DFT results

r²SCAN run on triclinic NiPt [P-1, No. 2] finished: density of states at the Fermi level = 0.89 per eV per atom
HSE06 with spin–orbit coupling run on Mg0.125Cd0.1875Zn0.6875O/ZnO heterojunction on ZnO(0001) (remark: this method failed a lab check: barrier for holes) finished: band offset VBM(Mg0.125Cd0.1875Zn0.6875O) − VBM(ZnO) = -0.066 eV
HSE06 run on triclinic PON (phosphorus oxynitride) [P1, No. 1] finished: calculated electronic band gap = 6.67 eV
r²SCAN run on orthorhombic Sc5Rh6Au [Immm, No. 71] finished: σ_abs/V for a small spherical nanoparticle in water at λ = 400–700 nm = 17 μm²/μm³, σ_abs/V for a small spherical nanoparticle in water at λ = 700–1350 nm = 5.0 μm²/μm³
LC-ωPBE run on orthorhombic CdMgSeTe [Pmn2_1, No. 31] finished: calculated electronic band gap = 6.58 eV
r2SCAN with spin–orbit coupling run on cubic Lu2MnS4 [Fd-3m, No. 227] finished: magnetic anisotropy constant K = 0.034 MJ/m³, MAE = 0.034 meV per magnetic atom
r²SCAN run on monoclinic Sr4O(SeO3)Se2 [Pm, No. 6] (remark: signs depend on the cell's orientation) finished: piezo coefficient d11 = -3.7 pC/N, piezo coefficient d12 = 1.4 pC/N, piezo coefficient d13 = 0.0 pC/N, piezo coefficient d15 = 1.4 pC/N, piezo coefficient d24 = -5.7 pC/N, piezo coefficient d26 = 0.8 pC/N
PBEsol run on tetragonal Nb8Al [I4/mmm, No. 139] finished: B0 = 176 GPa